Computed values

BeGaBO4 (I-4, #82) | r2SCAN, Reuss's bound at 300 K | Reuss bulk modulus at 300 K by r2SCAN: 172.8 GPa
Ca3Rh7B2 (R-3m, #166) | r2SCAN, Reuss's bound at 300 K | Reuss bulk modulus at 300 K by r2SCAN: 136.8 GPa
YRh(BO3)2 (R-3, #148) | r2SCAN, Reuss's bound at 300 K | Reuss bulk modulus at 300 K by r2SCAN: 168.8 GPa